Simulation summary

| Crystal | Symmetry | System | Theory | Remark | Result | experimental value |
|---|---|---|---|---|---|---|
| Ba$_{2}$SrAg$_{6}$ | P6/mmm | - | r2SCAN | - | real part of the dielectric function at 633 nm -8.2; ε″(633 nm) 13 | - |
| BaPbMnO$_{4}$ | I4mm | - | HISS | - | magnetic moment per atom 0.0 μ_B/atom | - |
| La$_{2}$Ni$_{4}$GaSi | P$\bar{3}$m1 | - | r2SCAN | - | 5d-projected electron count per La site in the occupied bands 2.2; band center ε_5d − E$_{F}$ of occupied La states -2.45 eV; 4f-projected electron count per La site in the occupied bands 0.2; band center ε_4f − E$_{F}$ of occupied La states -1.75 eV; 3d-projected electron count per Ni site in the occupied bands 8.9; band center ε_3d − E$_{F}$ of occupied Ni states -2.00 eV | - |
| Ga$_{2}$O$_{3}$ (gallium oxide) | - | diffusion of the $\mathrm{Zn_{Ga}}$-$\mathrm{V_{Ga}}$ complex, β-phase, 4- charge state | RPA+ on HSE06's orbitals | The guest and the vacancy have formal charges of one sign, so they may repel, and be kept together only by the definition; this method missed its lab check | migration energy E$_{m}$ parallel to [0 0 1] 2.13 eV | - |
| RbCr$_{2}$Cl$_{6}$ | P$\bar{3}$1m | - | HSE06 | - | highest Cr on-site moment magnitude within atom-centered spheres 3.16 μB | - |
| orthorhombic CaVO$_{3}$ | - | - | r2SCAN+U | - | pressure derivative of the band gap -12.0 meV/GPa; calculated a$_{V}$ (lowest direct gap) 0.32 eV; logarithmic volume derivative of the magnetic moment 0.67; inverse volume compressibility 186 GPa | - |
| Sr2MgTeO6 | C2/m | - | r2SCAN | - | E$_{form}$ -2.5 eV per atom | - |
| PrRh2B2C | I4/mmm | - | r2SCAN | - | avg. Bader vol. (Pr) 17.7 Å^3; avg. Bader vol. (Rh) 16.5 Å^3; avg. Bader vol. (B) 5.6 Å^3; avg. Bader vol. (C) 14.7 Å^3 | - |
| LaScGe2O7 | C2 | holes | HSE06 + spin-orbit coupling | - | Seebeck coefficient α for a doping density of 1e+18/cm³ at room temperature 674 μV/K; Seebeck coefficient α for a doping density of 1e+19/cm³ at room temperature 476 μV/K; Seebeck coefficient α for a doping density of 1e+20/cm³ at room temperature 282 μV/K; Seebeck coefficient α for a doping density of 1e+21/cm³ at room temperature 118 μV/K | - |
| Y2ScPd2 | P4/mbm | - | r2SCAN | - | E$_{form}$ -0.7 eV per atom | - |
| K$_{2}$SiO$_{2}$S | P$\bar{1}$ | - | r2SCAN | - | splitting of the top two valence bands 0.28 eV | - |
| SrNiReO6 (strontium nickel rhenium oxide) | C2, #5 | - | r2SCAN+U | - | mean Bader effective charge Q$_{B}$ of Sr 1.72 e; mean Bader effective charge Q$_{B}$ of Ni 1.49 e; mean Bader effective charge Q$_{B}$ of Re 3.10 e; mean Bader effective charge Q$_{B}$ of O -1.05 e | - |
| La2RhPt7P | Amm2 | - | r2SCAN | - | ħω_p 3.78 eV; root-mean-square Fermi velocity 5.00 ×10⁵ m/s; resistivity–mean free path product (ρλ) 17.9 ×10⁻¹⁶ Ω m²; plasma frequency along the direction where it is lowest 2.79 eV; maximum plasma frequency 4.72 eV; ρλ product along the best axis 11.4 ×10⁻¹⁶ Ω m² | - |
| wurtzite GaN | P63mc | In on Ga's site next to Li on Ga's site | HSE06 | another spin is within 0.1 eV | total magnetization for charge state q = +1 3 μB | - |
| CH$_{3}$KN$_{2}$O | Pbca | - | r2SCAN+rVV10 | - | electric field gradient V$_{zz}$ at O 12.4 ×10²¹ V/m²; electric field gradient asymmetry η at the oxygen nucleus 0.89; O quadrupolar coupling constant C$_{Q}$ (absolute value) 7.67 MHz; max. NQR freq. (O) 2.06 MHz | - |
| Ca$_{2}$SnS$_{4}$ | I$\bar{4}$ | - | DD-r2SCANH with spin-orbit coupling | - | calculated energy band gap 4.4 eV | Ca2SnS4 (orthorhombic): band gap = 2.32 eV |